When tetragonal Ga₅CuTe₈ (P-42m, tetragonal) is calculated with r2SCAN+rVV10, the phonon cutoff frequency is 240 cm^-1, the ⟨ωph⟩ is 128 cm^-1, the ΘD from the first moment of the phonon DOS is 246 K, the largest gap in the phonon spectrum is 9 cm^-1, the ZPVE is 23.8 meV/atom and the specific heat at constant volume at 298 K is 0.234 J/g·K. When hexagonal ZrMn₂Ba₃O₉ (P6₃/mmc, hexagonal) (at 600 K) is calculated with r2SCAN+U, the frequency below which phonons contribute 50% of κL is 61 cm^-1 and the frequency below which phonons contribute 90% of κL is 278 cm^-1. We ran HSE06+SOC on conduction electrons in triclinic TlC₆OF₅ (P-1, triclinic) and found that its thermopower at 300 K for a doping level of 1e+18 cm⁻³ is -449 μV K⁻¹, its thermopower at 300 K for a doping level of 1e+19 cm⁻³ is -255 μV K⁻¹, its thermopower at 300 K for a doping level of 1e+20 cm⁻³ is -93 μV K⁻¹ and its thermopower at 300 K for a doping level of 1e+21 cm⁻³ is -21 μV K⁻¹. When monoclinic Ti₂SrO₅ (C2, monoclinic) is calculated with r2SCAN meta-GGA, the shear modulus of elasticity is 65.1 GPa, the tensile modulus is 169 GPa, the negative ratio of transverse to axial strain is 0.29, the theoretical density is 4.47 g cm⁻³, the bulk modulus B is 133 GPa and the universal anisotropy is 0.83.